Calculated properties

Al4As3P (I-42m) by r2SCAN -> unit cell volume 355.8 Å³, number of atoms in the cell 16
Co2GaV (Pm-3m) by PBEsol -> unit cell volume 185.0 Å³, number of atoms in the cell 16, volume per atom 11.56 Å³